DFT results

DFT-r2SCAN run on Ti2Co2Au [P4/mbm] finished: largest spin moment within a sphere = 0.71 μB, mean spin splitting in the top 1 eV of filled states = 0.048 eV, mean spin splitting in the bottom 1 eV of empty states = 0.065 eV, largest spin polarisation of a current = 49 %